Simulation summary

1. K₂S [P6̄]: r²SCAN+rVV10 total spin moment per formula unit 0.00 μB
2. α-MoNiO₄ [C2/m]: r²SCAN net magnetic moment 2.00 μB/formula unit
3. Li2Al4Te7 [C2]: r²SCAN magnetic moment 0.00 μB per formula unit
4. Co₆NiPd₅ [Immm]: GGA-PBEsol (remark: doubtful: it relaxed to a cell whose proportions differ from the given one's by over 8%; another spin order may be lower) magnetic moment 13.47 μB per formula unit
5. CrS [P6₃/mmc]: DFT-LDA total magnetic moment per formula unit 0.00 μB
6. LaLiMn₂O₆ [Pmc2₁]: r²SCAN magnetic moment per formula unit 0.00 μB
7. Al2Ti5N3 [R-3m]: r²SCAN total magnetic moment 0.00 μB/formula unit
8. Cu₄LaO₈Sr₂ [Cmmm]: r²SCAN net magnetic moment 0.00 μB per formula unit